Computed values

monoclinic Ca3In7Ir4 (space group C2/m); r2SCAN; unscreened plasma energy of the conduction electrons 3.65 eV; minimum principal-axis bare plasma energy ħω_p,min 2.85 eV; energy of the lowest plasmon mode 12.35 eV; LSPR quality factor −ε′/ε″ (λ = 633 nm) 0.35; total solar absorptance of an opaque surface 37 %; visible light transmittance of a 10 nm film 26 %
monoclinic Ca2CeSe6Tl3 (space group C2/m); r2SCAN+rVV10; unscreened plasma energy of the conduction electrons 1.71 eV; minimum principal-axis bare plasma energy ħω_p,min 1.56 eV; energy of the lowest plasmon mode 9.01 eV; total solar absorptance of an opaque surface 74 %; visible light transmittance of a 10 nm film 62 %; spectral width of the hyperbolic regime 0.00 eV
monoclinic Pd2SnSr2 (space group C2/c); r2SCAN; unscreened plasma energy of the conduction electrons 2.82 eV; minimum principal-axis bare plasma energy ħω_p,min 2.28 eV; energy of the lowest plasmon mode 10.76 eV; LSPR quality factor −ε′/ε″ (λ = 633 nm) 0.24; total solar absorptance of an opaque surface 45 %; visible light transmittance of a 10 nm film 37 %
rhombohedral GeMn2Ni3 (space group R-3m); r2SCAN; unscreened plasma energy of the conduction electrons 2.88 eV; minimum principal-axis bare plasma energy ħω_p,min 2.53 eV; energy of the lowest plasmon mode 18.39 eV; LSPR quality factor −ε′/ε″ (λ = 633 nm) 0.12; total solar absorptance of an opaque surface 40 %; visible light transmittance of a 10 nm film 22 %
cubic HfN8Ti7 (space group Fm-3m); r2SCAN; unscreened plasma energy of the conduction electrons 6.98 eV; energy of the lowest plasmon mode 2.77 eV; width of the transparency window above the plasmon 0.00 eV; LSPR quality factor −ε′/ε″ (λ = 633 nm) 4.3; total solar absorptance of an opaque surface 22 %; visible light transmittance of a 10 nm film 72 %
orthorhombic Bi2Pd8Sb (space group Immm); r2SCAN; unscreened plasma energy of the conduction electrons 4.56 eV; minimum principal-axis bare plasma energy ħω_p,min 3.80 eV; energy of the lowest plasmon mode 12.98 eV; LSPR quality factor −ε′/ε″ (λ = 633 nm) 0.35; total solar absorptance of an opaque surface 37 %; visible light transmittance of a 10 nm film 26 %
orthorhombic Ag2Ca3Ir (space group Cmmm); r2SCAN; unscreened plasma energy of the conduction electrons 3.99 eV; minimum principal-axis bare plasma energy ħω_p,min 3.88 eV; energy of the lowest plasmon mode 10.82 eV; LSPR quality factor −ε′/ε″ (λ = 633 nm) 0.93; total solar absorptance of an opaque surface 33 %; visible light transmittance of a 10 nm film 39 %
monoclinic PdSn3Sr2 (space group Cm); r2SCAN; unscreened plasma energy of the conduction electrons 2.65 eV; minimum principal-axis bare plasma energy ħω_p,min 2.15 eV; energy of the lowest plasmon mode 11.86 eV; total solar absorptance of an opaque surface 46 %; visible light transmittance of a 10 nm film 22 %; spectral width of the hyperbolic regime 0.00 eV